DFT results

Crystal, Space group, System, Theory, Remark, Result
ordered Sc0.875Al0.125N, "P2/m, monoclinic", "neutral scandium vacancy (V_Sc) (site 3 of 5), 32-site supercell", r2SCAN+rVV10, "doubtful: the moment doesn't fit the electron count, so bands are partly filled on this k-mesh", net μ_spin per cell 2.518 μB; highest spin magnetic moment among all atomic sites 0.378 μB
C15H18FeLiN, "P-1, triclinic", -, r2SCAN+rVV10, -, hull distance 184 meV per atom; E_coh 4.73 eV atom⁻¹; theoretical density 1.54 g/cc
Ca3P14Si8, "P21/c, monoclinic", "silicon vacancy (V_Si), 4e site at (0.08, 0.19, 0.46), most favorable growth conditions for the defect", r2SCAN with HSE06 band edges, further charges may be stable, "defect formation energy ΔHD,q (q = +2, EF = EV) 1.00 eV; defect formation energy ΔHD,q (q = +1, EF = EV) 0.73 eV; defect formation energy ΔHD,q (q = 0, EF = EV) 0.89 eV; defect formation energy ΔHD,q (q = -2, EF = EV) 4.48 eV"
1L-WS2 covered by amorphous Ga2Ti2O7, -, -, dielectric-dependent PBE0, a learned potential made the glass; this method failed its lab check, computed band gap of the dielectric 5.362 eV
C24H28B2CaN16O2, P-1, -, r2SCAN+SOC, -, spin splitting ΔEVB 0.00 meV; valence-band spin-splitting coefficient α 0.00 eV Å; conduction band spin-splitting energy 0.00 meV; conduction band spin splitting parameter αc 0.00 eV Å
C8H10CuNS, "R3, rhombohedral", -, r2SCAN+rVV10, -, mn* parallel to the (001) plane 2.4 m_e; me* along c 2.6 m_e
ordered Mo0.5W0.5C, "P-6m2, hexagonal", lattice parameters set to NbMoC2 values, MACE-MPA-0 (machine-learned potential), -, G_VRH 158.9 GPa; Young's modulus (Voigt–Reuss–Hill average) 411.4 GPa; elastic modulus C11 546.0 GPa; elastic modulus C12 170.1 GPa; elastic modulus C13 220.4 GPa; elastic modulus C33 734.8 GPa
AtFSr, "P4/nmm, tetragonal", -, r2SCAN+rVV10, -, hole effective mass in the ab plane 0.63 m_e
In3Ir2, "Immm, orthorhombic", -, DFT (r2SCAN), -, Ir–Ir nearest-neighbor distance 2.59 Å; closest Ir–In contact distance 2.65 Å
B2NiW2, "Immm, orthorhombic", -, DFT (r2SCAN), -, D(EF) 0.29 per eV per atom
Ba4Y2Cu5FeO14, Cmmm, -, DFT (r2SCAN), -, closest Fe–O contact distance 1.80 Å; closest Cu–O contact distance 1.86 Å; closest Y–O contact distance 2.39 Å; closest Ba–O contact distance 2.73 Å
As2S0.312Se2.688, "P21/c, monoclinic", random solid solution, hybrid DFT (HSE06), -, computed band gap Eg 2.05 eV